{"formula": "Li2Cd2O3 (lithium cadmium oxide)", "sg": "C2/m", "xc": "r2SCAN shifted to the HSE06 gap", "n at 589 nm along the indicatrix axis 37° from the crystallographic c axis": 2.07, "RI at 589 nm (vibration direction 12° from a)": 2.24, "refractive index along the b axis at 589 nm": 2.24}
{"formula": "Sr4MnTiO8", "sg": "Cmmm", "xc": "r2SCAN+U shifted to the HSE06 gap", "n_a(589 nm)": 2.17, "refractive index along the b axis at 589 nm": 2.20, "c-axis refractive index at 589 nm": 2.17}
{"formula": "CuInZrSe3 (copper indium zirconium selenide)", "sg": "Cmcm", "xc": "r2SCAN shifted to the HSE06 gap", "n_a(589 nm)": 4.47, "refractive index along the b axis at 589 nm": 3.81, "c-axis refractive index at 589 nm": 4.88}
{"formula": "BaSn2F11 (barium tin fluoride)", "sg": "Cmmm", "xc": "r2SCAN shifted to the HSE06 gap", "n_a(589 nm)": 1.37, "refractive index along the b axis at 589 nm": 1.42, "c-axis refractive index at 589 nm": 1.38}